crystal; symmetry; method; remark; result
FeCo2Pt4Ni; P2/m; DFT (PBEsol); another spin order may be lower; magnetic moment 8.62 μB/formula unit
TbAgGa2; Pnma; r2SCAN+rVV10; 4f moments left out; magnetic moment 0.00 μB/formula unit
Ti3Au2Al; P4/mmm; r2SCAN meta-GGA; -; net moment 0.82 μB per formula unit
Au2ZnAl2; P-3m1; r2SCAN meta-GGA; -; magnetic moment 0.00 μB per formula unit
Gd2Cr3Mn9As7; P-6; PBE+U; another spin order may be lower; magnetic moment 11.49 μB/formula unit
La31Y; Pm-3m; r2SCAN meta-GGA; -; total spin moment 0.00 μB/formula unit
La2RuVO6; P2_1/c; r2SCAN meta-GGA; -; total magnetic moment 1.0 μB per formula unit
Mn2(PO4)F; C2/c; r2SCAN+U; -; total spin moment per formula unit 0.00 μB
CaFe2Ni3; P6/mmm; r2SCAN meta-GGA; -; total spin moment 7.5 μB per formula unit
CaRhIr; Imma; r2SCAN+rVV10; -; magnetic moment per formula unit 0.00 μB
Mn3Ta2O8; I41/a; r2SCAN+D4; in its own antiferromagnetic order; total spin moment per formula unit 0.00 μB
Fe3GaSi2; P212121; r2SCAN meta-GGA; -; magnetic moment per formula unit 4.44 μB